BaSi$_{2}$O$_{2}$N$_{2}$ (Cmc2$_{1}$) was studied in DFT-r2SCAN, where its quadrupole coupling size (N) equals 1.79 MHz and its highest NQR line (N) equals 1.38 MHz.
Na2HBO2 (Cmcm) was studied in r²SCAN + spin-orbit coupling, where its valence spin splitting equals 0.00 meV, its valence spin splitting coefficient α equals 0.00 eV Å, its conduction spin splitting equals 0.00 meV and its conduction spin splitting coefficient α equals 0.00 eV Å.
Within r²SCAN+rVV10, CaZnSb$_{2}$ (Pnma) is found to have a mean Bader charge (Ca) of 1.40 e, a mean Bader charge (Zn) of 0.27 e and a mean Bader charge (Sb) of -0.84 e.
Ir(111) on RuO2(110) (rutile structure) was studied in r²SCAN+rVV10, where its work of separation equals 2.09 J/m², its work of adhesion (at most twice the metal's surface energy) equals 2.09 J/m², its contact angle equals 106 degrees and its spacing equals 1.66 Å.